DFT results

Ca2Pd3P3 (Immm) was studied in DFT-r2SCAN, where its lightness in the CIE L*a*b* color space equals 68, its a* value equals 5, its b* (CIELAB color) equals -1 and its CIELAB chroma C* equals 5. Within DFT-PBEsol, ZrTaO4F (P2221) is found to have a mean clamped-ion dielectric constant of 4.499 and an isotropically averaged refractive index n(λ → ∞) of 2.121. perovskite erbium orthochromite (at 300 kelvin) was studied in r²SCAN+U, where its phonon frequency below which 50% of the heat is carried equals 64 1/cm and its phonon frequency below which 90% of the heat is carried equals 251 1/cm. SrBi2SnO6 (R3) (at 4 GPa) was studied in WC, where its mean atomic volume equals 15 Å^3/atom. Sr2Rh4InSb3 (P-4m2) was studied in DFT-r2SCAN, where its DOS at E_F with SOC equals 0.60 per eV per atom. Within MACE-MPA-0 (machine-learned potential), In2PbMnCl6 (R-3) is found to have an elastic stiffness coefficient c44 of 10.09 GPa, a Voigt-Reuss-Hill Poisson ratio ν_VRH of 0.349, a longitudinal wave speed c_L in a polycrystal of 2.986 km s⁻¹, a S-wave velocity of the polycrystalline material of 1.438 km s⁻¹ and a Debye temperature from elastic constants of 154.2 K. La2Rh4InSb3 (P-4m2) was studied in DFT-r2SCAN, where its Bader partial charge averaged over La sites equals 1.60 e, its Bader partial charge averaged over Rh sites equals -0.86 e, its Bader partial charge averaged over In sites equals 0.36 e and its Bader partial charge averaged over Sb sites equals -0.04 e. Electrons as charge carriers in GaAl2(PO4)3 (C2) was studied in HSE06+SOC, where its thermoelectric power at 900 K and a carrier density of 1e+18 cm⁻³ equals -564 uV/K, its thermoelectric power at 900 K and a carrier density of 1e+19 cm⁻³ equals -367 uV/K and its thermoelectric power at 900 K and a carrier density of 1e+20 cm⁻³ equals -180 uV/K. Ba2Ca2BiPO (I4mm) (at 600 K) was studied in r²SCAN+rVV10, where its κ_L along a in a single 100 nm grain equals 1.4 W/(m·K), its intragranular κ_lat along the b axis (grain size 100 nm) equals 1.4 W/(m·K) and its κ_L ∥ c (within one 100 nm grain) equals 0.48 W/(m·K). Within r²SCAN with HSE06 band edges, N at the O position in La6MoO12 (R-3) (Wyck. 18f, x/a = 0.04, y/b = 0.18, z/c = 0.89) is found to have an unpaired-spin count for q = +3 of 0.00, an unpaired-spin count for q = +2 of 1, an unpaired-spin count for q = +1 of 0.00 and an unpaired-spin count for q = -1 of 0.00. Y2Rh5InAl2 (P4/mbm) was studied in DFT-r2SCAN, where its real dielectric function ε_1(633 nm) equals -5.0 and its imaginary dielectric function ε_2(633 nm) equals 19. ZrPt2Ga (P63/mmc) was studied in DFT-r2SCAN, where its minimum optical phonon frequency ω_min at the Γ point (imaginary modes negative) equals 62.63 1/cm. MnGe (C2/m) was studied in DFT-r2SCAN, where its stiffness coefficient c11 equals 135 GPa, its stiffness coefficient c12 equals 36.5 GPa, its stiffness coefficient c13 equals 26.8 GPa, its stiffness coefficient c22 equals 113 GPa, its stiffness coefficient c23 equals 49.8 GPa and its stiffness coefficient c33 equals 179 GPa. Within HSE06+SOC, electrons as charge carriers in Tl2PdSe2 (Pbam) is found to have a maximum power factor per unit relaxation time (PF/τ) at room temperature of 31 ×10¹⁰ W/(m K² s), a maximum power factor per unit relaxation time (PF/τ) at 600 K of 73 ×10¹⁰ W/(m K² s) and a maximum power factor per unit relaxation time (PF/τ) at 900 K of 99 ×10¹⁰ W/(m K² s). Within r²SCAN+rVV10, Zr2TeSe3 (Cc) is found to have a m_e* of 0.46 m₀. Within DFT-HSE06, the (10-1) surface of SrCa(O2)2 (C2) (ending in 2 O over SrCa, from the bulk band edges) is found to have a conduction band minimum below the vacuum level of 0.6 eV. Within DFT-r2SCAN, the (010) face of BiTaO4 (bismuth orthotantalate) (Pnna) (a different cut) (remark: may be polar) is found to have a surface energy per unit area of 1.6 J m⁻². ZrVSi (P4/nmm) was studied in DFT-r2SCAN, where its stiffness coefficient c11 equals 205 GPa, its stiffness coefficient c12 equals 172 GPa, its stiffness coefficient c13 equals 78.6 GPa, its stiffness coefficient c33 equals 328 GPa, its stiffness coefficient c44 equals 110 GPa and its stiffness coefficient c66 equals 157 GPa. Within r²SCAN+rVV10, AgZnGaTe3 (Cm) is found to have an effective hole mass parallel to b of 0.18 m₀, a hole effective mass along c of 1.0 m₀ and a hole effective mass along a* of 32 m₀. Within r²SCAN+rVV10, ScBi2 (I4/mmm) is found to have a spectral extent of optical hyperbolicity of 0.00 eV and a mean interband ε″ (800–2500 nm) of 45. Within r²SCAN+rVV10 with independent particles and HSE06's gap, at 589 nm, orthorhombic indium(II) sulfide is found to have a Δn at 589 nm (for hν < direct E_g) of 0.609 and an index of refraction at λ = 589 nm (if hν is below the direct bandgap) of 3.22. Within r²SCAN+rVV10, Si (111) (Fd-3m) on top of Mg2Ge (111) (Fm-3m) is found to have a shortest nearest-neighbor distance across the interface of 2.60 Å. Within r²SCAN+rVV10, amorphous Si0.37Sr0.37Al0.26O1.5 (remark: a learned potential made the glass) is found to have a Cahill–Pohl κ_min at room temperature of 0.92 W/(m·K), a high-temperature amorphous limit of thermal conductivity (Cahill–Pohl) of 1.0 W/(m·K), a speed of sound (longitudinal) of 5.19 km s⁻¹ and a transverse sound velocity v_t of 2.87 km s⁻¹. Mg3Ir4Sn (Pmmm) was studied in DFT-r2SCAN, where its D(E_F) equals 0.28 per eV per atom.